r²SCAN+rVV10 run on triclinic C2H6AuO2PS2 (P-1) finished: formation energy = -0.48 eV/atom
HSE06+D3 run on As2Te3 (C2/m) finished: formation energy = -0.01 eV/atom; vs experiment: formation enthalpy = -9 kcal/mol (298 K)
r²SCAN run on rhombohedral chromium(III) selenide (Cr2Se3) (R-3c) finished: formation energy = -0.82 eV/atom; vs experiment: Cr2Se3 (γ): formation enthalpy = -246.7 kJ/mol (298 K)
SevenNet-l3i5 (machine-learned potential) run on rhombohedral Hf2Co3Fe (R-3m) finished: formation energy = -0.42 eV/atom
r²SCAN+rVV10 run on tetragonal RhAuBi4 (P4/mmm) finished: formation energy = -0.09 eV/atom
r²SCAN run on orthorhombic KGaH2 (Cmcm) finished: formation energy = -0.31 eV/atom
optB88-vdW run on orthorhombic IrBiTe (Pmn21) finished: formation energy = -0.06 eV/atom
r²SCAN run on orthorhombic SrB4S7 (Pmn21) finished: formation energy = -0.83 eV/atom